First-principles data

1. gamma-GeTe (Pnma): HSE06+D3 cell volume V 217.0 Å³, number of atoms in the cell 8, volume per atom 27.13 Å³
2. TaYN2 (P6_3/mmc, #194): r2SCAN cell volume V (8 atoms) 96.40 Å³
3. AlB2-type YB2 (P6/mmm): LDA cell volume V (Z = 1) 34.72 Å³
4. PtSiSb (P213): r2SCAN cell volume V 236.3 Å³, number of formula units Z 4
5. Ru3Ta5 (Cmmm, #65): HSE06 cell volume V 256.9 Å³, number of atoms in the cell 16
6. Al2Mn (C2/c, #15): r2SCAN cell volume V 510.1 Å³, number of atoms in the cell 36, volume per atom 14.17 Å³
7. PtLa4O5 (P-3m1, #164): PBE cell volume V (Z = 1) 184.5 Å³
8. yavapaiite-type BaGeP2O8: MACE-MPA-0 (machine-learned potential) cell volume V 330.1 Å³, number of atoms in the cell 24
9. GaAl2B2Sb5 (R3m): r2SCAN cell volume V (hexagonal axes, 30 atoms) 743.4 Å³, volume per atom 24.78 Å³
10. TcCaO3 (R-3c, #167): r2SCAN cell volume V (hexagonal axes, Z = 6) 350.4 Å³
11. moissanite-6H (SiC): PBEsol cell volume V 124.7 Å³, number of formula units Z 6, volume per atom 10.39 Å³
12. NiCoRu2Si8 (R3m, #160): PBEsol cell volume V (hexagonal axes) 493.9 Å³, number of formula units Z 3
13. Zn4Ag4Li (I4/mmm, #139): SevenNet-0 (machine-learned potential) cell volume V (Z = 2) 288.4 Å³, volume per atom 16.02 Å³
14. Pb2NaCsBr6 (P4/mmm, #123): PBEsol+D3(BJ) cell volume V 387.3 Å³, number of atoms in the cell 10, volume per atom 38.73 Å³
15. NpFeCdO6 (P4_2nm, #102): r2SCAN+U cell volume V 229.3 Å³, number of atoms in the cell 18, volume per atom 12.74 Å³
16. hexagonal Li2O2 (P63/mmc): PBE0 cell volume V 63.92 Å³, number of formula units Z 2, volume per atom 7.990 Å³